Hf3Si3N8 in No. 5
functional: SevenNet-0 (machine-learned potential)
unit cell volume (Z = 2): 330.2 Å³

wurtzite cadmium telluride
functional: r2SCAN+rVV10
unit cell volume (4 atoms): 138.5 Å³

Rh3Si2 in P-3m1
functional: DFT (PBEsol)
unit cell volume (Z = 1): 68.31 Å³

PbF3 in No. 132
functional: r2SCAN meta-GGA
unit cell volume: 254.1 Å³
number of formula units Z: 4
volume per atom: 15.88 Å³

SrLa2TiO6 in C2/m
functional: MACE-MPA-0 (machine-learned potential)
unit cell volume (Z = 2): 297.1 Å³
volume per atom: 14.86 Å³

Mo3TaN2 in No. 12
functional: PET-OMat-S (machine-learned potential)
unit cell volume: 299.6 Å³
number of atoms in the cell: 24

RuWV in No. 129
functional: DFT (PBEsol)
unit cell volume: 84.39 Å³
number of formula units Z: 2
volume per atom: 14.06 Å³

Ga3AuCa in No. 107
functional: vdW-DF3-opt2
unit cell volume: 199.3 Å³
number of formula units Z: 2
volume per atom: 19.93 Å³